DFT results

At the r2SCAN+rVV10 level, C<sub>10</sub>H<sub>22</sub>N<sub>4</sub>S<sub>2</sub> [P2<sub>1</sub>/c] shows a n(C 2p) per atom summed over filled states of 2.9, a centre of gravity of the occupied C 2p states with respect to the top of the valence band of -5.55 eV, a n(H 1s) per atom summed over filled states of 0.6, a centre of gravity of the occupied H 1s states with respect to the top of the valence band of -5.99 eV, a n(N 2p) per atom summed over filled states of 3.0 and a centre of gravity of the occupied N 2p states with respect to the top of the valence band of -4.28 eV. According to r2SCAN+U, Sr<sub>2</sub>CoHfO<sub>6</sub> [P4/mmm] has a n(Co 3d) per atom summed over filled states of 6.7, a cobalt 3d band centre (filled states only, Fermi level at zero) of -5.45 eV, a n(Hf 5d) per atom summed over filled states of 1.8, a hafnium 5d band centre (filled states only, Fermi level at zero) of -3.81 eV, a n(O 2p) per atom summed over filled states of 5.1 and an oxygen 2p band centre (filled states only, Fermi level at zero) of -2.61 eV. At the DFT-r2SCAN level, V2CrAs4 [C2/m] shows a n(V 3d) per atom summed over filled states of 3.9, a vanadium 3d band centre (filled states only, Fermi level at zero) of -2.09 eV, a n(Cr 3d) per atom summed over filled states of 5.0, a chromium 3d band centre (filled states only, Fermi level at zero) of -2.44 eV, a n(As 4s) per atom summed over filled states of 1.7 and an arsenic 4s band centre (filled states only, Fermi level at zero) of -11.12 eV. According to DFT-r2SCAN, Sc<sub>4</sub>MnGe<sub>8</sub> [Pmm2] has a n(Sc 3d) per atom summed over filled states of 1.9, a scandium 3d band centre (filled states only, Fermi level at zero) of -2.06 eV, a n(Mn 3d) per atom summed over filled states of 5.8, a manganese 3d band centre (filled states only, Fermi level at zero) of -2.77 eV, a n(Ge 4s) per atom summed over filled states of 1.4 and a germanium 4s band centre (filled states only, Fermi level at zero) of -8.61 eV.